DFT results

When the (010) surface of NiPdGe2 (Pmc21) (no spin) is calculated with r²SCAN, the surface energy is 1.32 J/m².